Computed values

With r2SCAN with HSE06 band edges, we obtain for O vacancy in SrTeO4 [Pbcn] (site 8d at 0.21 0.33 0.13) (remark: further charges may be stable) a number of singly occupied orbitals in the +2 charge state of 0.00, a number of singly occupied orbitals in the +1 charge state of 1 and a number of singly occupied orbitals in the 0 charge state of 0.00. Calculations on CdScAlSe$_{3}$Te [P1, triclinic] with PBEsol yield a lowest zone-centre optic mode frequency (negative when imaginary) of 46.28 cm-1, an average high-frequency dielectric constant of 7.256 and a polarization-averaged long-wavelength refractive index of 2.694. With PBEsol, we obtain for NbAg2Au [I4/mmm] a Debye temperature Θ$_{D}$ from the average sound velocity of 251.5 K. With r2SCAN, we obtain for Cs$_{2}$K$_{2}$ZnBiP [R3m, rhombohedral] a directionally averaged hole effective mass (harmonic mean) of 1.494 mₑ, a frequency of the highest optical mode at Γ in the computed cell of 390.5 cm-1 and an energy of mixing ΔE$_{mix}$ (reference states: Cs$_{2}$K$_{2}$ZnP$_{2}$ and Cs$_{2}$K$_{2}$ZnBi$_{2}$, both in space group R$\bar{3}$m) of 11.05 meV per atom. With r2SCAN+U, we obtain for CoCrO4 [Cmcm] a splitting between the top valence band and the next same-spin band of 0.00 eV. In the lab, Cs3ZrF7 (face-centered cubic, Fm-3m) shows a density of 4.53 g/cm³ (X-ray density). Calculations on Cs3ZrF7 [Cm] with r2SCAN yield an E above hull of 7 meV per atom, a cohesive energy of the solid of 4.80 eV atom⁻¹ and a crystal density of 4.28 g/cc. Calculations on IrCu$_{5}$Al$_{6}$ [Immm, orthorhombic] with r2SCAN yield a worst-axis resistivity scaling figure of merit ρ$_{0}$ × λ of 19.0 ×10⁻¹⁶ Ω m². Calculations on Pd$_{9}$GaSn$_{2}$ [P4/mmm, tetragonal] with r2SCAN (remark: metallic, and in good metals electrons carry most of the heat) yield a bulk/shear modulus ratio of 3.51, a longitudinal acoustic velocity of 4.56 km/s, a transverse speed of sound of 2.07 km/s, a mean acoustic wave velocity of 2.34 km/s, a Debye temperature (Θ$_{D}$) of 279 K and a glass limit of κ$_{lat}$ of 0.78 W/(m·K). Calculations on SrCa$_{4}$Bi$_{2}$O$_{2}$ [Pmm2, orthorhombic] with mBEEF yield a m$_{e}$* of 0.20 mₑ. Calculations on TiSe3 [P21/m] with r2SCAN+D4 yield an interlayer sliding barrier of 1.82 meV/Å^2 and a sliding energy barrier (higher value if there are two interlayer gaps) of 1.82 meV/Å^2. With r2SCAN+rVV10, we obtain for tetragonal YSi$_{2}$(001) deposited on LaSe(100) a W$_{sep}$ of 1.43 J m⁻², a shortest distance across the interface of 2.87 Å and a work function of YSi$_{2}$ minus that of LaSe of 2.24 eV. Calculations on Al3PN2 [P3m1] with HSE06 yield a computed bandgap energy of 0.0 eV.